Computed values

Cs2CeAg2Te4 (C2/m) / r²SCAN+rVV10 / formation energy relative to the convex hull 0.0 meV/atom / cohesive energy per atom 3.53 eV per atom / theoretical density 5.93 g/cc / formation enthalpy with spin-orbit coupling -1.056 eV per atom
C10H22O4SeSn2 (P-1) / r²SCAN+rVV10 / formation energy relative to the convex hull 173 meV/atom / cohesive energy per atom 4.15 eV per atom / theoretical density 2.26 g/cc / formation enthalpy with spin-orbit coupling -0.316 eV per atom
CsRb2Ga3F12 (R-3m) / r2SCAN / formation energy relative to the convex hull 31 meV/atom / cohesive energy per atom 4.18 eV per atom / theoretical density 4.21 g/cc
Tl3Ho3US8 (R-3m) / r²SCAN+rVV10 (remark: 4f levels left out) / formation energy relative to the convex hull 25 meV/atom / theoretical density 6.53 g/cc / net magnetic moment excluding 4f moments 0.00 μB per formula unit
Ba2LaFeO6 (Fm-3m) / r²SCAN+U / formation energy relative to the convex hull 39 meV/atom / theoretical density 6.32 g/cc
silver selenide (Ag2Se) (P4/nmm) / r²SCAN+rVV10 / formation energy relative to the convex hull 50 meV/atom / cohesive energy per atom 3.09 eV per atom / theoretical density 7.02 g/cc; vs measured: Ag2Se (P212121): cohesive energy 2.91 eV per atom (heats of formation), density 8.216 g/cm³ (288 K)
cubic Rb3Bi / r²SCAN+rVV10 / formation energy relative to the convex hull 0.0 meV/atom / cohesive energy per atom 1.74 eV per atom / theoretical density 4.40 g/cc / formation enthalpy with spin-orbit coupling -0.468 eV per atom; vs measured: density 4.27 g/cm³ (cubic, X-ray density)
LaAsS (Pnma) / r2SCAN / formation energy relative to the convex hull 0.0 meV/atom / cohesive energy per atom 5.16 eV per atom / theoretical density 5.60 g/cc
C9H6O4 (P21/c) / r²SCAN+rVV10 / formation energy relative to the convex hull 270 meV/atom / cohesive energy per atom 5.33 eV per atom / theoretical density 1.71 g/cc
LaCoNi4 (Cmmm) / r2SCAN / formation energy relative to the convex hull 35 meV/atom / cohesive energy per atom 4.72 eV per atom / theoretical density 8.42 g/cc
Cs3LaSb2O6 (P-3m1) / r2SCAN / formation energy relative to the convex hull 0.0 meV/atom / cohesive energy per atom 4.47 eV per atom / theoretical density 5.16 g/cc / formation enthalpy with spin-orbit coupling -2.126 eV per atom
AuSc2NpO8 (C2/m) / r2SCAN / formation energy relative to the convex hull 71 meV/atom / cohesive energy per atom 5.80 eV per atom / theoretical density 6.97 g/cc / formation enthalpy with spin-orbit coupling -2.626 eV per atom